crystal  space group  system  functional  remark  result
Sr$_5$Sn$_2$P$_6$  Pbam, No. 55  n-type conduction  HSE06 with spin–orbit coupling  -  maximum PF/τ at 300 K with a Seebeck coefficient of at least 100 μV/K in magnitude 2.5 ×10¹⁰ W/(m K² s); maximum PF/τ at 600 K with a Seebeck coefficient of at least 100 μV/K in magnitude 12 ×10¹⁰ W/(m K² s)
CdBeS$_2$  I-42d, No. 122  n-type conduction  r²SCAN with spin–orbit coupling  -  maximum power factor per unit relaxation time (PF/τ) at 300 K 2.1 ×10¹⁰ W/(m K² s); maximum power factor per unit relaxation time (PF/τ) at 600 K 5.8 ×10¹⁰ W/(m K² s); maximum power factor per unit relaxation time (PF/τ) at 900 K 13 ×10¹⁰ W/(m K² s)
SrGa$_2$Te$_4$  Cccm, No. 66  p-type carriers  HSE06 with spin–orbit coupling  -  maximum PF/τ at 600 K with a Seebeck coefficient of at least 100 μV/K in magnitude 16 ×10¹⁰ W/(m K² s)
TaNiP  Pnma, No. 62  p-type carriers  r²SCAN with spin–orbit coupling  The undoped crystal's own electrons and holes change the coefficient by 10 μV/K or more up to 10²¹ per cm³ at 300 K, up to 10²¹ at 600 K and up to 10²¹ at 900 K, and the second set's often at heavier doping and lower temperature too. Those values hang on the overlap, and on giving electrons and holes the same relaxation time. r2SCAN can close a real gap. HSE06 gives these bands no gap  maximum power factor per unit relaxation time (PF/τ) at 300 K 17 ×10¹⁰ W/(m K² s); maximum power factor per unit relaxation time (PF/τ) at 600 K 29 ×10¹⁰ W/(m K² s); maximum power factor per unit relaxation time (PF/τ) at 900 K 17 ×10¹⁰ W/(m K² s)
Bi$_2$Ge$_3$O$_9$  P6$_3$/m, No. 176  n-type conduction  r²SCAN with spin–orbit coupling  -  maximum power factor per unit relaxation time (PF/τ) at 300 K 11 ×10¹⁰ W/(m K² s); maximum power factor per unit relaxation time (PF/τ) at 600 K 22 ×10¹⁰ W/(m K² s); maximum power factor per unit relaxation time (PF/τ) at 900 K 28 ×10¹⁰ W/(m K² s)
CaRh$_2$B$_2$  Fddd, No. 70  n-type conduction  HSE06 with spin–orbit coupling  -  maximum power factor per unit relaxation time (PF/τ) at 300 K 0.0011 ×10¹⁰ W/(m K² s); maximum power factor per unit relaxation time (PF/τ) at 600 K 0.19 ×10¹⁰ W/(m K² s); maximum power factor per unit relaxation time (PF/τ) at 900 K 0.76 ×10¹⁰ W/(m K² s)
SrLaAsTe  R3m, No. 160  p-type carriers  r²SCAN with spin–orbit coupling  The undoped crystal's own electrons and holes change the coefficient by 10 μV/K or more up to 10¹⁸ per cm³ at 900 K, and the second set's often at heavier doping and lower temperature too. Those values hang on the gap, and on giving electrons and holes the same relaxation time. r2SCAN usually makes a gap too narrow. HSE06 gives these bands a gap of 1.12 eV  maximum power factor per unit relaxation time (PF/τ) at 300 K 4.9 ×10¹⁰ W/(m K² s); maximum power factor per unit relaxation time (PF/τ) at 600 K 18 ×10¹⁰ W/(m K² s); maximum power factor per unit relaxation time (PF/τ) at 900 K 34 ×10¹⁰ W/(m K² s)
TiRuRhAl  F-43m, No. 216  p-type carriers  r²SCAN with spin–orbit coupling  The undoped crystal's own electrons and holes change the coefficient by 10 μV/K or more up to 10¹⁹ per cm³ at 300 K, up to 10²⁰ at 600 K and up to 10²⁰ at 900 K, and the second set's often at heavier doping and lower temperature too. Those values, of which some even have their sign reversed, hang on the gap, and on giving electrons and holes the same relaxation time. HSE06 gives these bands a gap of 0.45 eV  maximum PF/τ at 300 K with a Seebeck coefficient of at least 100 μV/K in magnitude 7.8 ×10¹⁰ W/(m K² s); maximum PF/τ at 600 K with a Seebeck coefficient of at least 100 μV/K in magnitude 21 ×10¹⁰ W/(m K² s); maximum PF/τ at 900 K with a Seebeck coefficient of at least 100 μV/K in magnitude 42 ×10¹⁰ W/(m K² s)
Ag2MgSiSe4  I-42m  holes  r²SCAN with spin–orbit coupling  -  maximum power factor per unit relaxation time (PF/τ) at 300 K 15 ×10¹⁰ W/(m K² s); maximum power factor per unit relaxation time (PF/τ) at 600 K 33 ×10¹⁰ W/(m K² s); maximum power factor per unit relaxation time (PF/τ) at 900 K 44 ×10¹⁰ W/(m K² s)
In2F3  C2/m  electrons  HSE06 with spin–orbit coupling  -  maximum power factor per unit relaxation time (PF/τ) at 300 K 3.4 ×10¹⁰ W/(m K² s); maximum power factor per unit relaxation time (PF/τ) at 600 K 9.9 ×10¹⁰ W/(m K² s); maximum power factor per unit relaxation time (PF/τ) at 900 K 19 ×10¹⁰ W/(m K² s)
SrAg$_2$SnS$_4$  I222, No. 23  n-type conduction  r²SCAN with spin–orbit coupling  The undoped crystal's own electrons and holes change the coefficient by 10 μV/K or more up to 10¹⁸ per cm³ at 900 K, and the second set's often at heavier doping and lower temperature too. Those values hang on the gap, and on giving electrons and holes the same relaxation time. r2SCAN usually makes a gap too narrow. HSE06 gives these bands a gap of 1.11 eV  maximum power factor per unit relaxation time (PF/τ) at 300 K 2.4 ×10¹⁰ W/(m K² s); maximum power factor per unit relaxation time (PF/τ) at 600 K 6.3 ×10¹⁰ W/(m K² s); maximum power factor per unit relaxation time (PF/τ) at 900 K 10 ×10¹⁰ W/(m K² s)
GeSi$_3$  P-4m2, No. 115  p-type carriers  r²SCAN with spin–orbit coupling  The undoped crystal's own electrons and holes change the coefficient by 10 μV/K or more up to 10¹⁸ per cm³ at 600 K and up to 10¹⁹ at 900 K, and the second set's often at heavier doping and lower temperature too. Those values hang on the gap, and on giving electrons and holes the same relaxation time. r2SCAN usually makes a gap too narrow. HSE06 gives these bands a gap of 0.89 eV  maximum power factor per unit relaxation time (PF/τ) at 300 K 13 ×10¹⁰ W/(m K² s); maximum power factor per unit relaxation time (PF/τ) at 600 K 39 ×10¹⁰ W/(m K² s); maximum power factor per unit relaxation time (PF/τ) at 900 K 70 ×10¹⁰ W/(m K² s)
walstromite (BaCa$_2$Si$_3$O$_9$)  -  n-type conduction  HSE06 with spin–orbit coupling  -  maximum power factor per unit relaxation time (PF/τ) at 300 K 2.8 ×10¹⁰ W/(m K² s); maximum power factor per unit relaxation time (PF/τ) at 600 K 7.5 ×10¹⁰ W/(m K² s); maximum power factor per unit relaxation time (PF/τ) at 900 K 14 ×10¹⁰ W/(m K² s)
barium calcium tungstate  I4/m, No. 87  p-type carriers  r²SCAN with spin–orbit coupling  -  maximum power factor per unit relaxation time (PF/τ) at 300 K 32 ×10¹⁰ W/(m K² s); maximum power factor per unit relaxation time (PF/τ) at 600 K 46 ×10¹⁰ W/(m K² s); maximum power factor per unit relaxation time (PF/τ) at 900 K 50 ×10¹⁰ W/(m K² s)
Zn$_3$WN$_4$  I-42m, No. 121  n-type conduction  HSE06 with spin–orbit coupling  -  maximum PF/τ at 300 K with a Seebeck coefficient of at least 100 μV/K in magnitude 8.3 ×10¹⁰ W/(m K² s)
Li2TeO4  P4122  holes  HSE06 with spin–orbit coupling  The holes are so heavy that they may hop rather than move in bands, which the calculation assumes  maximum power factor per unit relaxation time (PF/τ) at 600 K 9.2 ×10¹⁰ W/(m K² s)
Ca$_3$SiO  Imma, No. 74  n-type conduction  r²SCAN with spin–orbit coupling  The undoped crystal's own electrons and holes change the coefficient by 10 μV/K or more up to 10¹⁸ per cm³ at 600 K and up to 10¹⁹ at 900 K, and the second set's often at heavier doping and lower temperature too. Those values, of which some even have their sign reversed, hang on the gap, and on giving electrons and holes the same relaxation time. r2SCAN usually makes a gap too narrow. HSE06 gives these bands a gap of 0.58 eV  maximum power factor per unit relaxation time (PF/τ) at 300 K 4.7 ×10¹⁰ W/(m K² s); maximum power factor per unit relaxation time (PF/τ) at 600 K 12 ×10¹⁰ W/(m K² s); maximum power factor per unit relaxation time (PF/τ) at 900 K 21 ×10¹⁰ W/(m K² s)
Tb$_2$SnS$_5$  Pbam, No. 55  n-type conduction  r²SCAN with spin–orbit coupling  The undoped crystal's own electrons and holes change the coefficient by 10 μV/K or more up to 10¹⁸ per cm³ at 600 K and up to 10¹⁹ at 900 K, and the second set's often at heavier doping and lower temperature too. Those values hang on the gap, and on giving electrons and holes the same relaxation time. r2SCAN usually makes a gap too narrow. In the DFT code and without spin-orbit coupling, HSE06 gives these bands a gap of 0.93 eV  maximum power factor per unit relaxation time (PF/τ) at 300 K 3.1 ×10¹⁰ W/(m K² s); maximum power factor per unit relaxation time (PF/τ) at 600 K 11 ×10¹⁰ W/(m K² s); maximum power factor per unit relaxation time (PF/τ) at 900 K 21 ×10¹⁰ W/(m K² s)
CuMg2GaS4  I-42m  electrons  r²SCAN with spin–orbit coupling  -  maximum power factor per unit relaxation time (PF/τ) at 300 K 3.2 ×10¹⁰ W/(m K² s); maximum power factor per unit relaxation time (PF/τ) at 600 K 11 ×10¹⁰ W/(m K² s); maximum power factor per unit relaxation time (PF/τ) at 900 K 24 ×10¹⁰ W/(m K² s)
half-Heusler TaRhSn  -  n-type conduction  HSE06 with spin–orbit coupling  -  maximum PF/τ at 600 K with a Seebeck coefficient of at least 100 μV/K in magnitude 20 ×10¹⁰ W/(m K² s)
V2O5  Cc  holes  HSE06 with spin–orbit coupling  -  maximum power factor per unit relaxation time (PF/τ) at 300 K 14 ×10¹⁰ W/(m K² s); maximum power factor per unit relaxation time (PF/τ) at 600 K 24 ×10¹⁰ W/(m K² s); maximum power factor per unit relaxation time (PF/τ) at 900 K 28 ×10¹⁰ W/(m K² s)
PrRhGe$_3$  I4mm, No. 107  p-type carriers  HSE06  -  maximum power factor per unit relaxation time (PF/τ) at 300 K 0.015 ×10¹⁰ W/(m K² s); maximum power factor per unit relaxation time (PF/τ) at 600 K 0.012 ×10¹⁰ W/(m K² s); maximum power factor per unit relaxation time (PF/τ) at 900 K 0.018 ×10¹⁰ W/(m K² s)
ZnInGeAs$_3$  Cm, No. 8  n-type conduction  r²SCAN with spin–orbit coupling  The undoped crystal's own electrons and holes change the coefficient by 10 μV/K or more up to 10¹⁸ per cm³ at 300 K, up to 10¹⁹ at 600 K and up to 10²⁰ at 900 K, and the second set's often at heavier doping and lower temperature too. Those values hang on the gap, and on giving electrons and holes the same relaxation time. r2SCAN usually makes a gap too narrow. HSE06 gives these bands a gap of 0.25 eV  maximum power factor per unit relaxation time (PF/τ) at 300 K 6.2 ×10¹⁰ W/(m K² s); maximum power factor per unit relaxation time (PF/τ) at 600 K 20 ×10¹⁰ W/(m K² s); maximum power factor per unit relaxation time (PF/τ) at 900 K 37 ×10¹⁰ W/(m K² s)
MgZn$_2$F$_6$  P4$_2$/mnm, No. 136  n-type conduction  r²SCAN with spin–orbit coupling  -  maximum power factor per unit relaxation time (PF/τ) at 300 K 3.0 ×10¹⁰ W/(m K² s); maximum power factor per unit relaxation time (PF/τ) at 600 K 8.2 ×10¹⁰ W/(m K² s); maximum power factor per unit relaxation time (PF/τ) at 900 K 15 ×10¹⁰ W/(m K² s)
silver copper sulfide  Cmcm, No. 63  n-type conduction  HSE06 with spin–orbit coupling  -  maximum PF/τ at 300 K with a Seebeck coefficient of at least 100 μV/K in magnitude 23 ×10¹⁰ W/(m K² s)
Cd$_2$SnGeP$_4$  I-4, No. 82  p-type carriers  r²SCAN with spin–orbit coupling  The undoped crystal's own electrons and holes change the coefficient by 10 μV/K or more up to 10¹⁸ per cm³ at 900 K, and the second set's often at heavier doping and lower temperature too. Those values hang on the gap, and on giving electrons and holes the same relaxation time. r2SCAN usually makes a gap too narrow. HSE06 gives these bands a gap of 1.44 eV  maximum power factor per unit relaxation time (PF/τ) at 300 K 13 ×10¹⁰ W/(m K² s); maximum power factor per unit relaxation time (PF/τ) at 600 K 39 ×10¹⁰ W/(m K² s); maximum power factor per unit relaxation time (PF/τ) at 900 K 66 ×10¹⁰ W/(m K² s)
tin niobate  C2/c, No. 15  n-type conduction  HSE06 with spin–orbit coupling  -  maximum power factor per unit relaxation time (PF/τ) at 300 K 15 ×10¹⁰ W/(m K² s); maximum power factor per unit relaxation time (PF/τ) at 600 K 22 ×10¹⁰ W/(m K² s)
CuSnAsS$_4$  Imma, No. 74  n-type conduction  HSE06 with spin–orbit coupling  -  maximum power factor per unit relaxation time (PF/τ) at 300 K 5.1 ×10¹⁰ W/(m K² s); maximum power factor per unit relaxation time (PF/τ) at 600 K 15 ×10¹⁰ W/(m K² s); maximum power factor per unit relaxation time (PF/τ) at 900 K 26 ×10¹⁰ W/(m K² s)
Ca$_2$Zn$_2$As$_3$  C2/m, No. 12  n-type conduction  r²SCAN with spin–orbit coupling  The undoped crystal's own electrons and holes change the coefficient by 10 μV/K or more up to 10¹⁸ per cm³ at 600 K and up to 10¹⁹ at 900 K, and the second set's often at heavier doping and lower temperature too. Those values, of which some even have their sign reversed, hang on the gap, and on giving electrons and holes the same relaxation time. r2SCAN usually makes a gap too narrow. HSE06 gives these bands a gap of 0.80 eV  maximum power factor per unit relaxation time (PF/τ) at 300 K 7.9 ×10¹⁰ W/(m K² s); maximum power factor per unit relaxation time (PF/τ) at 600 K 15 ×10¹⁰ W/(m K² s); maximum power factor per unit relaxation time (PF/τ) at 900 K 19 ×10¹⁰ W/(m K² s)
LiCl·H$_2$O  Cmcm, No. 63  p-type carriers  HSE06 with spin–orbit coupling  -  maximum power factor per unit relaxation time (PF/τ) at 300 K 28 ×10¹⁰ W/(m K² s); maximum power factor per unit relaxation time (PF/τ) at 600 K 45 ×10¹⁰ W/(m K² s); maximum power factor per unit relaxation time (PF/τ) at 900 K 50 ×10¹⁰ W/(m K² s)
lead palladium oxide  Imma, No. 74  n-type conduction  r²SCAN with spin–orbit coupling  The undoped crystal's own electrons and holes change the coefficient by 10 μV/K or more up to 10²⁰ per cm³ at 300 K, up to 10²⁰ at 600 K and up to 10²⁰ at 900 K, and the second set's often at heavier doping and lower temperature too. Those values, of which some even have their sign reversed, hang on the overlap, and on giving electrons and holes the same relaxation time. r2SCAN can close a real gap. HSE06 gives these bands a gap of 0.94 eV  maximum power factor per unit relaxation time (PF/τ) at 300 K 9.5 ×10¹⁰ W/(m K² s); maximum power factor per unit relaxation time (PF/τ) at 600 K 29 ×10¹⁰ W/(m K² s); maximum power factor per unit relaxation time (PF/τ) at 900 K 47 ×10¹⁰ W/(m K² s)
zinc indium telluride  P-42m, No. 111  n-type conduction  HSE06 with spin–orbit coupling  -  maximum power factor per unit relaxation time (PF/τ) at 300 K 6.8 ×10¹⁰ W/(m K² s); maximum power factor per unit relaxation time (PF/τ) at 600 K 20 ×10¹⁰ W/(m K² s); maximum power factor per unit relaxation time (PF/τ) at 900 K 36 ×10¹⁰ W/(m K² s)